Computed values

At the DFT-PBEsol level, Cu1 Ti1 Zr2 in No. 131 shows a unit cell volume (Z = 2) of 143.4 Å³.

According to optB86b-vdW, OsRhAl2 in Fm-3m has a unit cell volume of 215.5 Å³ and a number of formula units Z of 4.

At the DFT (LDA) level, Cd1 Mg1 P4 Si2 in No. 82 shows a unit cell volume of 325.5 Å³, a number of formula units Z of 2 and a volume per atom of 20.34 Å³.

According to PET-OMat-S (machine-learned potential), Ru2 Ta1 Ti1 in No. 123 has a unit cell volume (Z = 1) of 61.06 Å³.

At the DFT-PBE level, O6 Sc1 Sr2 V1 in No. 123 shows a unit cell volume (10 atoms) of 127.5 Å³.

At the LAK level, Co1 Ni2 Pt1 in No. 12 shows a unit cell volume of 101.8 Å³ and a number of formula units Z of 2.

At the GFN1-xTB (tight binding) level, C1 Ge1 Si2 in No. 115 shows a unit cell volume (Z = 1) of 65.22 Å³.

At the DFT-r2SCAN level, Hf1 O8 Si3 in No. 71 shows a unit cell volume (24 atoms) of 215.8 Å³.

According to DFT-PBE, Li6 S2 Te1 in No. 71 has a unit cell volume (18 atoms) of 321.3 Å³.

At the EAM (force field) level, Al5 Co1 Pt1 Ta1 in No. 25 (remark: doubtful: it relaxed to a cell whose proportions differ from the given one's by over 8%) shows a unit cell volume (8 atoms) of 123.8 Å³.

At the SevenNet-0+D3(BJ) (machine-learned potential) level, BiInTe3 in C2/m shows a unit cell volume (20 atoms) of 635.6 Å³.

At the MS-PBEl level, Mn1 Zn1 in No. 123 shows a unit cell volume (Z = 1) of 27.05 Å³ and a volume per atom of 13.52 Å³.